Task: estimate the r2SCAN result for chalcopyrite AGSe.
Answer: unit cell volume (Z = 4) 397.7 Å³ and volume per atom 24.86 Å³